Task: estimate the PBEsol result for LiBSiO<sub>4</sub> (I-4).
Answer: unit-cell volume (14 atoms) 132.8 Å³

Q: What does PBEsol+D3(BJ) give for defect chalcopyrite HgAl<sub>2</sub>Te<sub>4</sub>?
A: The unit cell volume (Z = 2) is 417.1 Å³.

Task: estimate the PBEsol result for Ca4BiSe2Cl (I4/mmm).
Answer: unit cell volume 435.8 Å³ and number of atoms in the cell 16

Task: estimate the HSE03 result for NiCu<sub>8</sub> (I4/mmm).
Answer: cell volume 212.0 Å³ and number of formula units Z 2

Task: estimate the r2SCAN+U result for Sr3Nb2V2O12 (Amm2).
Answer: cell volume 475.0 Å³ and number of atoms in the cell 38

Task: estimate the r2SCAN result for Ag<sub>3</sub>AuZn<sub>2</sub> (C2/m).
Answer: volume of the conventional unit cell 398.9 Å³, number of formula units Z 4 and volume per atom 16.62 Å³

Q: What does HSE06 give for CaMgZn<sub>2</sub>Cd (I-4m2)?
A: The volume of the unit cell is 226.0 Å³ and the number of formula units Z is 2.

Task: estimate the WC result for Y<sub>2</sub>PtZn (P4/mmm).
Answer: unit cell volume (Z = 1) 84.09 Å³

Q: What does r2SCAN give for ZnRh<sub>2</sub> (Fd-3m)?
A: The conventional cell volume is 362.0 Å³ and the number of atoms in the cell is 24.

Q: What does LDA give for cubic strontium chloride?
A: The volume of the conventional unit cell (Z = 4) is 317.4 Å³.

Task: estimate the MS-PBEl result for Zr<sub>2</sub>PdBi<sub>3</sub> (P-4m2).
Answer: unit cell volume 143.8 Å³ and number of atoms in the cell 6

Q: What does r2SCAN+D3(BJ) give for SnBr4 (P-43m)?
A: The volume of the unit cell is 182.2 Å³ and the number of atoms in the cell is 5.

Task: estimate the r2SCAN result for SrHgSn<sub>2</sub>O<sub>6</sub> (Pmc2<sub>1</sub>).
Answer: cell volume (Z = 2) 258.0 Å³

Q: What does HISS give for Ca2N2H (C2/c)?
A: The volume of the unit cell is 294.5 Å³, the number of formula units Z is 4 and the volume per atom is 14.73 Å³.

Q: What does r2SCAN give for Y<sub>3</sub>Ge<sub>2</sub>Si<sub>2</sub> (C2/m)?
A: The cell volume V (14 atoms) is 297.4 Å³.

Q: What does rVV10 give for Ti2Pt2S6TeSe (P1)?
A: The cell volume is 250.8 Å³, the number of atoms in the cell is 12 and the volume per atom is 20.90 Å³.

Q: What does PET-OMat-S+D3(BJ) (machine-learned potential) give for bismuthinite (Bi2S3) (Pnma)?
A: The volume of the conventional unit cell (Z = 4) is 483.2 Å³.

Q: What does LDA give for HgCd<sub>2</sub>S<sub>2</sub>Se (R3m)?
A: The unit-cell volume (hexagonal axes, 18 atoms) is 461.1 Å³.

Q: What does r2SCAN give for Ag<sub>3</sub>In (I4/mmm)?
A: The cell volume (Z = 2) is 147.0 Å³ and the volume per atom is 18.37 Å³.

Q: What does MACE-MPA-0 (machine-learned potential) give for HfTi4C5 (I4/m)?
A: The conventional cell volume is 214.6 Å³, the number of formula units Z is 2 and the volume per atom is 10.73 Å³.

Q: What does GFN1-xTB (tight binding) give for NbSSe (R3m)?
A: The unit cell volume (hexagonal axes) is 147.7 Å³ and the number of atoms in the cell is 9.

Q: What does r2SCAN+rVV10 give for KOH·3H<sub>2</sub>O (Cmm2)?
A: The cell volume V is 380.2 Å³ and the number of formula units Z is 4.

Q: What does LDA give for CuIn<sub>4</sub>AlTe<sub>8</sub> (P-42m)?
A: The unit cell volume (14 atoms) is 440.9 Å³ and the volume per atom is 31.49 Å³.

Task: estimate the r2SCAN result for Y<sub>3</sub>Sc<sub>2</sub>Sn<sub>3</sub> (P6<sub>3</sub>/mcm).
Answer: unit cell volume 420.6 Å³ and number of atoms in the cell 16

Q: What does rigid-ion Morse (force field) give for ZnSc2O4 (Fd-3m)?
A: The cell volume V is 663.3 Å³ and the number of formula units Z is 8.

Q: What does r2SCAN give for Fe2Mn2Pd3 (R3m) (remark: not the ground state)?
A: The conventional cell volume (hexagonal axes) is 298.4 Å³, the number of atoms in the cell is 21 and the volume per atom is 14.21 Å³.

Q: What does PET-OMat-S (machine-learned potential) give for GaAl<sub>5</sub>PSb<sub>4</sub>As (Pm)?
A: The conventional cell volume is 327.1 Å³ and the number of formula units Z is 1.

Task: estimate the PBEsol result for rock-salt PbTe (Fm-3m).
Answer: unit-cell volume (Z = 4) 267.6 Å³

Task: estimate the r2SCAN result for strontium titanate (SrTiO<sub>3</sub>) (R-3c).
Answer: unit cell volume (hexagonal axes, Z = 6) 359.3 Å³ and volume per atom 11.98 Å³

Task: estimate the PBEsol result for Ta<sub>3</sub>NbNi<sub>8</sub>Cu<sub>4</sub> (Fmm2).
Answer: cell volume 781.7 Å³, number of formula units Z 4 and volume per atom 12.21 Å³

Q: What does r2SCAN+rVV10 give for InZrS<sub>2</sub> (P-3m1)?
A: The unit cell volume (4 atoms) is 90.92 Å³.

Task: estimate the PBEsol result for Al<sub>8</sub>N<sub>2</sub>P<sub>4</sub>SbAs (Amm2).
Answer: cell volume V 588.2 Å³, number of atoms in the cell 32 and volume per atom 18.38 Å³